DFT results

| Formula | Theory | Result |
|---|---|---|
| tetragonal FePd(101)/hexagonal BeO(0001)A junction | r2SCAN+rVV10 | shortest distance across 1.91 Å; interface dipole -0.18 eV |
| Cmcm Y3Ge4(001) on F-43m GaN(110) | r2SCAN+rVV10 | shortest distance across 1.95 Å; interface dipole -0.780 eV |
| cubic Pt(100)/tetragonal HfSiO₄(110) junction | r2SCAN+rVV10 | shortest distance across 2.09 Å; interface dipole 0.697 eV |
| trigonal PtSe₂(0001)/cubic BaTe(100) junction | r2SCAN+rVV10 | shortest distance across 3.39 Å; interface dipole 0.773 eV |
| P-6m2 NbN(10-10) on Pbcn MgTe2O5(010) | r2SCAN+rVV10 | shortest distance across 2.09 Å; interface dipole 0.33 eV |
| P63/mmc Pr(0001) on P63mc AlN(10-10) | r2SCAN+rVV10 | shortest distance across 2.56 Å; interface dipole -0.24 eV |
| orthorhombic Ru₂Si(010)/cubic TiNiSn(110) junction | r2SCAN+rVV10 | shortest distance across 2.36 Å; interface dipole 0.63 eV |
| cubic Ba₃SnO(111)/cubic BaF₂(111) junction | r2SCAN+rVV10 | shortest distance across 2.48 Å; interface dipole 0.774 eV |
| tetragonal VNi₃(001)/tetragonal PbClF(001) junction | r2SCAN+rVV10 | shortest distance across 2.18 Å; interface dipole 0.06 eV |
| cubic Rh₂P(110)/orthorhombic BaTiO₃(010) junction | r2SCAN+rVV10 | shortest distance across 2.04 Å; interface dipole 0.87 eV |
| cubic MgAg(100)/orthorhombic MgSiN₂(100) junction | r2SCAN+rVV10 | shortest distance across 2.08 Å; interface dipole -0.00593 eV |
| cubic Co₂FeAl(110)/tetragonal ZnSnP₂(110) junction | r2SCAN+rVV10 | shortest distance across 2.15 Å; interface dipole 0.42 eV |
| Fm-3m TaC(100) on F-43m ErAuSn(100) | r2SCAN+rVV10 | shortest distance across 2.19 Å; interface dipole -0.28 eV |
| cubic Al(100)/orthorhombic CaSnO₃(010) junction | r2SCAN+rVV10 | shortest distance across 1.87 Å; interface dipole 0.785 eV |
| P63/mcm Ti5Si3(10-10) on P21 HfZrO4(001) [ferroelectric hafnia (100)] | r2SCAN+rVV10 | shortest distance across 2.05 Å; interface dipole -0.71 eV |
| tetragonal InGaSb₂(112) [zincblende (110)]/orthorhombic Sr₂In₂O₅(100) junction | r2SCAN+rVV10 | shortest distance across 1.80 Å; interface dipole -0.38 eV |
| hexagonal Hf(0001)/trigonal SrZn₂As₂(0001) junction | r2SCAN+rVV10 | shortest distance across 2.67 Å; interface dipole 0.641 eV |
| tetragonal Hf₂Si(001)/monoclinic TiS₃(101̄) junction | r2SCAN+rVV10 | shortest distance across 2.42 Å; interface dipole -0.574 eV |
| orthorhombic ZrSi₂(001)/tetragonal Cu₂CdGeTe₄(110) junction | r2SCAN+rVV10 | shortest distance across 2.32 Å; interface dipole -0.56 eV |
| cubic Cu(100)/tetragonal HgCdTe₂(001) [zincblende (100)] junction | r2SCAN+rVV10 | shortest distance across 2.55 Å; interface dipole 0.255 eV |
| Pm-3m ScPt(110) on P-3m1 Tm2O2S(0001) | r2SCAN+rVV10 | shortest distance across 2.08 Å; interface dipole 0.696 eV |
| monoclinic SrBi₂O₄(100)/trigonal SiO₂(011̄1) junction | r2SCAN+rVV10 | shortest distance across 1.59 Å |
| cubic Ac(100)/trigonal MgBe₂N₂(101̄1) junction | r2SCAN+rVV10 | shortest distance across 3.18 Å; interface dipole 0.511 eV |
| Fm-3m Pt(100) on Fd-3m La2Sn2O7(100) | r2SCAN+rVV10 | shortest distance across 1.94 Å |
| R32 Ni3S2(10-11) on Pa-3 SrN2O6(100) | r2SCAN+rVV10 | shortest distance across 2.08 Å; interface dipole 0.134 eV |
| orthorhombic ZrGe(001)/tetragonal LaOF(101) junction | r2SCAN+rVV10 | shortest distance across 2.04 Å; interface dipole 1.01 eV |
| cubic PrHg(110)/rhombohedral MgTiO₃(011̄2) junction | r2SCAN+rVV10 | shortest distance across 2.34 Å; interface dipole 0.36 eV |
| I4/mmm Pt2Si(100) on Pm-3m RbCaF3(100) | r2SCAN+rVV10 | shortest distance across 1.74 Å; interface dipole 1.66 eV |
| cubic La(111)/monoclinic Sc₂Si₂O₇(110) junction | r2SCAN+rVV10 | shortest distance across 2.42 Å; interface dipole 0.06 eV |
| tetragonal AlInAs₂(001) [zincblende (100)]/tetragonal CuAlTe₂(001) junction, coincidence cell 4 | r2SCAN+rVV10 | shortest distance across 2.37 Å |
| cubic NbRh₃(100)/cubic ZnGa₂O₄(100) junction | r2SCAN+rVV10 | shortest distance across 1.90 Å |
| tetragonal ZnCN₂(110)/cubic PbTiO₃(110) junction | r2SCAN+rVV10 | shortest distance across 1.96 Å; interface dipole 1.42 eV |